First-principles data

## Pm-3m LaZn(111) on P63/mmc Sc2O2S(0001)
r2SCAN+rVV10 results
minimum atom–atom distance between film and substrate: 2.07 angstrom
potential step due to the interface dipole: 0.26 eV

## tetragonal Si3Ge(112) [diamond structure (110)] grown on trigonal GeO2(10-10)
r2SCAN+rVV10 results
minimum atom–atom distance between film and substrate: 1.62 angstrom

## P6322 SrTa4O11(10-12) on P21/m TiS3(001)
r2SCAN+rVV10 results
minimum atom–atom distance between film and substrate: 2.66 angstrom

## orthorhombic PtSi(101) grown on orthorhombic As2O5(100)
r2SCAN+rVV10 results
minimum atom–atom distance between film and substrate: 1.64 angstrom
potential step due to the interface dipole: -1.05 eV

## hexagonal Pt2Si3(0001) grown on tetragonal ZnSnP2(110)
r2SCAN+rVV10 results
minimum atom–atom distance between film and substrate: 2.35 angstrom
potential step due to the interface dipole: -0.36 eV

## P41212 SiO2(100) on Fm-3m ZrO2(110)
r2SCAN+rVV10 results
minimum atom–atom distance between film and substrate: 1.62 angstrom

## cubic BaSnO3(110) grown on cuprite Cu2O(110)
r2SCAN+rVV10 results
minimum atom–atom distance between film and substrate: 1.83 angstrom
potential step due to the interface dipole: 0.485 eV

## tetragonal Ta2Se(001) grown on orthorhombic Ag2O3(010)
r2SCAN+rVV10 results
minimum atom–atom distance between film and substrate: 1.82 angstrom
potential step due to the interface dipole: -2.34 eV

## trigonal PtSe2(0001) grown on cubic GaN(110), coincidence cell 2
r2SCAN+rVV10 results
minimum atom–atom distance between film and substrate: 2.74 angstrom
potential step due to the interface dipole: -0.307 eV

## Pm-3m ScPt3(110) on Pbam Pb3O4(100)
r2SCAN+rVV10 results
minimum atom–atom distance between film and substrate: 1.94 angstrom
potential step due to the interface dipole: -1.14 eV

## rock-salt KF(100) grown on cubic Si(100), coincidence cell 3
r2SCAN+rVV10 results
minimum atom–atom distance between film and substrate: 1.71 angstrom
potential step due to the interface dipole: -2.35 eV

## SiO2(101) (I-42d) grown on trigonal CaSb2O6(11-20)
r2SCAN+rVV10 results
minimum atom–atom distance between film and substrate: 1.64 angstrom

## cubic TiW(110) [bcc (110)] grown on trigonal BiPO4(10-10)
r2SCAN+rVV10 results
minimum atom–atom distance between film and substrate: 1.88 angstrom

## cubic GaAs(100) grown on tetragonal CdSnP2(100), coincidence cell 3
r2SCAN+rVV10 results
d_min across the interface: 2.34 angstrom

## P41212 SiO2(100) on Cmcm La3TaO7(110)
r2SCAN+rVV10 results
minimum atom–atom distance between film and substrate: 1.60 angstrom

## orthorhombic Ni2Ge(101) grown on chalcopyrite-type CuPN2(100)
r2SCAN+rVV10 results
minimum atom–atom distance between film and substrate: 1.93 angstrom
potential step due to the interface dipole: -0.14 eV